{"formula": "Ca3BN3", "sg": "P4/mmm", "xc": "r2SCAN meta-GGA", "magnetic moment per formula unit [μB]": 0.00}
{"formula": "Sr₇CaTa₁₆O₄₈", "sg": "Cm", "xc": "r2SCANh", "magnetic moment per formula unit [μB]": 0.00}
{"formula": "Er₃InS₆", "sg": "Pnnm", "xc": "r2SCAN meta-GGA", "remark": "4f moments left out", "net moment [μB/formula unit]": 0.00}
{"formula": "NaCrSe₂", "sg": "P3̄m1", "xc": "optPBE-vdW", "remark": "another spin order may be lower", "net moment [μB/formula unit]": 3.0}
{"formula": "La3Se4", "sg": "I-43d", "xc": "vdW-DF3-opt2", "net moment per formula unit [μB]": 0.00}
{"formula": "Li₁₆Tl₁₅CuZn₁₆S₃₂", "sg": "P1", "xc": "r2SCANh", "net moment per formula unit [μB]": 0.00}
{"formula": "ZrBrCl", "sg": "P3̄m1", "xc": "r2SCAN+D4", "magnetic moment [μB per formula unit]": 0.00}
{"formula": "FeCr(BO₃)₂", "sg": "P2₁/c", "xc": "r2SCAN+U", "net moment [μB/formula unit]": 0.00}
{"formula": "Ti₂RuRhCo₂Al₂", "sg": "P4̄m2", "xc": "vdW-DF-cx", "total spin moment [μB per formula unit]": 0.00}
{"formula": "MoSi₃", "sg": "Fddd", "xc": "r2SCAN meta-GGA", "total spin moment [μB per formula unit]": 0.00}
{"formula": "CoMn₃Te₄", "sg": "C2/m", "xc": "optB88-vdW", "remark": "another spin order may be lower", "total magnetic moment [μB/formula unit]": 2.66}
{"formula": "Th4Co2Si5", "sg": "Cmmm", "xc": "r2SCAN meta-GGA", "magnetic moment [μB/formula unit]": 0.00}
{"formula": "HfMo2TiO8", "sg": "P2/m", "xc": "r2SCAN meta-GGA", "remark": "another spin order may be lower", "magnetic moment [μB/formula unit]": 4.00}
{"formula": "FeCu₅", "sg": "C2/m", "xc": "r2SCAN meta-GGA", "magnetic moment [μB/formula unit]": 0.00}
{"formula": "Li₂MnN₂H₂", "sg": "Ibam", "xc": "r2SCAN+rVV10", "magnetic moment [μB per formula unit]": 0.00}
{"formula": "Ti₃VC₄", "sg": "R3̄m", "xc": "r2SCAN meta-GGA", "magnetic moment per formula unit [μB]": 0.00}